First-principles data

Task: estimate the r²SCAN result for the magnesium vanadium oxide MgV3O6 (space group C2/m).
Answer: total magnetic moment 0.00 μB per formula unit

Q: What does PBE0 give for ilmenite SnMgO3?
A: The total spin moment is 0.00 μB/formula unit.

Q: What does r²SCAN+U give for the zinc manganese titanium oxide ZnMnTi2O6 (space group R-3)?
A: The total spin moment is 0.00 μB/formula unit.

Task: estimate the HSEsol result for RbAgCu2Cl4 (space group I222).
Answer: net moment per formula unit 0.00 μB

Q: What does r²SCAN+rVV10 give for the barium phosphide Ba3P14 (space group P-3)?
A: The magnetic moment is 0.00 μB per formula unit.

Q: What does PBEsol+SOC give for UGeS (space group P4/nmm) (remark: other calculations of this phase find no net moment)?
A: The magnetic moment is 1.40 μB per formula unit.

Task: estimate the PBE result for the chromium cobalt arsenide CrCoAs (space group P4/nmm).
Answer: magnetic moment per formula unit 0.00 μB

Q: What does r²SCAN give for the Mg-Cd-Bi compound Mg3Cd3Bi4 (space group P-4m2)?
A: The net moment is 0.00 μB/formula unit.

Q: What does r²SCAN give for the Fe-Ga-Sn compound FeGa6Sn2 (space group Amm2)?
A: The total magnetic moment per formula unit is 0.00 μB.

Task: estimate the r²SCAN+rVV10 result for the mercury iridium fluoride Hg2IrF6 (space group P42/mnm).
Answer: magnetic moment per formula unit 1.00 μB

Q: What does r²SCAN give for MgYS2F (space group P4/nmm)?
A: The net magnetic moment is 0.00 μB/formula unit.

Q: What does HSE06 give for CuBaSeF (space group P4/nmm)?
A: The net magnetic moment is 0.00 μB/formula unit.